Calculated properties

Crystal, Symmetry, Method, Cell volume [Å³], Number of atoms in the cell
Cd6TeSe5, P1, PET-OMat-S (machine-learned potential), 329.3, 12